Simulation summary

* CsRbS2 [Pmc2_1]: PET-OMAD-S+D3(BJ) (machine-learned potential) unit cell volume 229.7 Å³, number of atoms in the cell 8, volume per atom 28.71 Å³
* Cs2PbHgF6 [Fm-3m]: r2SCAN meta-GGA volume of the unit cell (Z = 4) 833.6 Å³
* TaNi6Tl [P4/mmm]: HSE06 hybrid DFT unit cell volume 99.96 Å³, number of atoms in the cell 8
* CrRuSbO6 [P4_2nm]: r2SCAN meta-GGA volume of the unit cell 192.8 Å³, number of atoms in the cell 18
* InAl4PSb4 [I-4]: GGA-PBEsol volume of the unit cell 559.7 Å³, number of formula units Z 2
* La2IrTa3O12 [P-31m]: r2SCANh unit-cell volume 501.1 Å³, number of formula units Z 2
* ScTiNi4 [F-43m]: optB88-vdW unit cell volume (Z = 4) 313.1 Å³
* MgRh4Sn2 [R-3m]: r2SCAN meta-GGA unit cell volume (hexagonal axes) 350.9 Å³, number of atoms in the cell 21